Calculated properties

At the PBEsol+DMFT level, Ta5TiC6 (P-3m1) shows a Sommerfeld parameter γ of 9.58 mJ/(mol K²).
According to PBEsol+DMFT, CuSr2O3 (Immm) (+1% [001] uniaxial strain) (remark: doubtful: the run may have ended in a false, metastable or unconverged electronic or spin state) has a Sommerfeld parameter γ of 2.868 mJ/(mol K²).
According to PBEsol+DMFT, BiRh2Nb2Sb (P-4m2) has a Sommerfeld parameter γ of 35.178 mJ/(mol K²).
According to PBEsol+DMFT, GaMnSi (I4/mmm) has a Sommerfeld parameter γ of 6.087 mJ/(mol K²).
According to PBEsol+DMFT, RuPbO3 (P6_3/mmc) has a Sommerfeld parameter γ of 15.100 mJ/(mol K²).
At the PBEsol+DMFT level, DyNiIn2 (Cmcm) shows a Sommerfeld parameter γ of 4.832 mJ/(mol K²).
At the PBEsol+DMFT level, Ni2ZrP2 (P-3m1) shows a Sommerfeld parameter γ of 12.195 mJ/(mol K²).
At the PBEsol+DMFT level, Co2BC (P-6m2) shows a Sommerfeld parameter γ of 5.240 mJ/(mol K²).
At the PBEsol+DMFT level, NbO (Pm-3m) (+1.5% uniaxial strain along [111]) shows a Sommerfeld parameter γ of 2.624 mJ/(mol K²). Experiment gives unstrained NbO (ordered defect NaCl, Pm-3m) a Sommerfeld coefficient of 2.48 mJ/(mol K²).
According to PBEsol+DMFT, Fe2Sc4O (I4/mmm) (using the Sc4Ga2O cell parameters) has a Sommerfeld parameter γ of 60.109 mJ/(mol K²).
According to PBEsol+DMFT, VHfSc2O (P4/mmm) (remark: not the ground state) has a Sommerfeld parameter γ of 43.045 mJ/(mol K²).
According to PBEsol+DMFT, Ru2Co4PtGeSi4 (I4mm) has a Sommerfeld parameter γ of 44.35 mJ/(mol K²).